crystal & symmetry & system & method & remark & result \\
\hline
rhombohedral CoAuO$_{2}$ & R$\bar{3}$m, #166 & - & r2SCAN+U & - & isochoric heat capacity (50 K) 13.2 J/(mol K); isochoric heat capacity (100 K) 29.2 J/(mol K); isochoric heat capacity (200 K) 55.6 J/(mol K); isochoric heat capacity (298 K) 72.8 J/(mol K); isochoric heat capacity (600 K) 91.6 J/(mol K); isochoric heat capacity (1000 K) 96.4 J/(mol K) \\
tetragonal Ti$_{2}$Zr$_{2}$O & P4/mmm, #123 & (110) plane strained biaxially by -0.8% & PBEsol+DMFT & - & electronic heat capacity coefficient γ 16.830 mJ/(mol K²) \\
monoclinic NiN$_{2}$Se$_{2}$ & C2/m, #12 & - & r2SCAN+rVV10 & - & vibrational entropy (50 K) 26.5 J/(mol K); vibrational entropy (100 K) 69.5 J/(mol K); vibrational entropy (200 K) 134.0 J/(mol K); vibrational entropy (298 K) 177.0 J/(mol K); vibrational entropy (600 K) 256.0 J/(mol K); vibrational entropy (1000 K) 316.0 J/(mol K) \\
RhPd3 & Pmmn & - & PBEsol+DMFT & - & electronic heat capacity coefficient γ 32.072 mJ/(mol K²) \\
orthorhombic FePt$_{14}$Ga & Amm2, #38 & - & r²SCAN & - & energy above hull 70 meV/atom; cohesive energy 5.58 eV/atom; states at Fermi level 0.89 per eV per atom; unenhanced Sommerfeld coefficient 33.4 mJ/(mol K²); density 19.52 g/cm³; formation energy with spin-orbit coupling -0.128 eV/atom \\
cubic RbMg$_{4}$Mn$_{6}$O$_{15}$ & Im$\bar{3}$m, #229 & - & r²SCAN & - & energy above hull 0.0 meV/atom; cohesive energy 5.07 eV/atom; states at Fermi level 0.05 per eV per atom; unenhanced Sommerfeld coefficient 3.1 mJ/(mol K²); density 4.42 g/cm³ \\
trigonal Er$_{2}$O$_{2}$(CN$_{2}$) & P$\bar{3}$m1, #164 & - & r²SCAN & - & vibrational entropy (50 K) 9.8 J/(mol K); vibrational entropy (100 K) 35.7 J/(mol K); vibrational entropy (200 K) 91.0 J/(mol K); vibrational entropy (298 K) 137.2 J/(mol K); vibrational entropy (600 K) 235.2 J/(mol K); vibrational entropy (1000 K) 317.1 J/(mol K) \\
orthorhombic Ta$_{6}$NiRu$_{5}$ & Immm, #71 & - & r²SCAN & - & energy above hull 97 meV/atom; cohesive energy 7.30 eV/atom; states at Fermi level 0.80 per eV per atom; unenhanced Sommerfeld coefficient 22.7 mJ/(mol K²); density 14.73 g/cm³; formation energy with spin-orbit coupling -0.318 eV/atom \\
tetragonal Ta$_{3}$Nb$_{2}$ & I4/mmm, #139 & - & r²SCAN & - & energy above hull 9 meV/atom; cohesive energy 7.34 eV/atom; states at Fermi level 1.33 per eV per atom; unenhanced Sommerfeld coefficient 15.70 mJ/(mol K²); density 13.43 g/cm³; formation energy with spin-orbit coupling -0.001 eV/atom \\
Li3MnSc2S6 & C2/m & - & r²SCAN & - & energy above hull 28 meV/atom; cohesive energy 4.52 eV/atom; states at Fermi level 0.09 per eV per atom; unenhanced Sommerfeld coefficient 2.5 mJ/(mol K²); density 2.85 g/cm³ \\
hexagonal Hf$_{5}$Ge$_{3}$ & P6$_{3}$/mcm, #193 & - & r²SCAN & - & specific heat at 300 K 0.176 J/(g K); electrons part of heat capacity 2.4 J/(mol K) \\
orthorhombic Zr$_{3}$NiAs$_{2}$ & Pnma, #62 & - & r²SCAN & - & energy above hull 19 meV/atom; cohesive energy 5.62 eV/atom; states at Fermi level 0.53 per eV per atom; unenhanced Sommerfeld coefficient 7.50 mJ/(mol K²); density 7.43 g/cm³ \\
amorphous ZrNbHfO$_x$ (Zr:Nb:Hf = 62:24:14) & - & - & r2SCAN+rVV10 & a learned potential made the glass & vibrational entropy at 300 K 2.26 k_B per atom; zero-point energy 69.6 meV/atom \\
La6Ir2Te3Se & C2/m & - & r2SCAN+rVV10 & - & energy above hull 0.0 meV/atom; cohesive energy 5.81 eV/atom; states at Fermi level 0.48 per eV per atom; unenhanced Sommerfeld coefficient 13.4 mJ/(mol K²); density 7.57 g/cm³; formation energy with spin-orbit coupling -1.567 eV/atom \\
Ta2NbMn3 & P4/mmm & - & r²SCAN & - & energy above hull 17 meV/atom; cohesive energy 5.42 eV/atom; states at Fermi level 0.25 per eV per atom; unenhanced Sommerfeld coefficient 3.48 mJ/(mol K²); density 12.12 g/cm³; formation energy with spin-orbit coupling -0.089 eV/atom \\
orthorhombic Sc$_{2}$NiGa$_{2}$ & Amm2, #38 & - & PBEsol+DMFT & - & electronic heat capacity coefficient γ 8.315 mJ/(mol K²) \\